DFT results

- SrN2O6 (110) [Pa-3]/CuInS2 (110) [I-42d] interface: r2SCAN+rVV10 work of interfacial separation 0.382 J m-2, minimum distance across the interface d_min 2.32 angstrom, interface dipole -0.564 eV